r²SCAN run on Ta9VO25 [I-4] finished: shear modulus = 82.8 GPa, Young's modulus = 216 GPa, Poisson ratio = 0.31, density = 7.29 g/cm³, hydrostatic bulk modulus = 185 GPa, universal anisotropy index = 1.4
r2SCAN+U run on Mg2FeRuO6 [R3], at 300 K finished: lattice thermal conductivity (a) = 11 W/(m K), lattice thermal conductivity (b) = 11 W/(m K), lattice thermal conductivity (c) = 11 W/(m K)
r²SCAN run on Cu10Ge3 [P63/m] finished: nearest neighbours (Cu–Cu) = 2.44 Å, nearest neighbours (Cu–Ge) = 2.49 Å
r2SCAN+U shifted to the HSE06 gap run on Ba2SrCr2O8 [P1] finished: refractive index at long wavelengths = 2.01, electronic permittivity = 4.06, refractive index at 589 nm = 2.18, birefringence at long wavelengths = 0.068, birefringence at 589 nm = 0.152, onset of direct absorption at 1 per μm = 2.35 eV
r2SCAN+rVV10 run on Ti2FeRh5B2 [P4/mbm], neutral Rh vacancy (4-fold site), 40-atom cell (remark: doubtful) finished: spin polarisation near the Fermi level = -8.95 %, net spin moment of the cell = 20.02 μB
r2SCAN+rVV10 with HSE06 band edges run on MgCd4Te5 [I-4m2], Li on Cd's site, site 4e at 0 0 0.2, in the growth that favours it most finished: formation energy with Fermi level in mid gap = 0.22 eV
r2SCAN+rVV10 run on TaNSe [R-3m], at 600 K finished: cubic forces at classical thermal displacements percent of harmonic = 19, four phonon percent of heat carrying phonons scattering = 7, tunnelling percent of conductivity = 1
r²SCAN run on TaNbMoRh [F-43m], neutral Rh vacancy, 32-atom cell, from the pure elements (remark: doubtful) finished: defect formation energy = 2.8 eV
r2SCAN+U run on CoIn(BO3)2 [R-3] finished: field gradient Vzz (O) = -9.51 ×10²¹ V/m², field gradient's asymmetry (O) = 0.34, quadrupole coupling size (O) = 5.89 MHz, highest NQR line (O) = 1.73 MHz
r2SCAN+rVV10, with independent particles run on Os2TaGa [Fm-3m] finished: film's extinction coefficient k at 193 nm = 2.93, film's refractive index n at 193 nm = 1.85, thickness for an optical density of 3 at 193 nm = 36 nm
r2SCAN+rVV10 run on GdBiOSe2 [P4/nmm] finished: net moment = 0.0 μB per atom
r²SCAN run on thallium metavanadate [Pbcm] finished: net moment = 0.0 μB per atom